| Crystal | Symmetry | Theory | Remark | Magnetic moment [Bohr magnetons per atom] |
|---|---|---|---|---|
| tetragonal Li<sub>2</sub>MgIr<sub>2</sub> | #139 | r2SCAN+rVV10 | the magnetic order is undecided | 0.1 |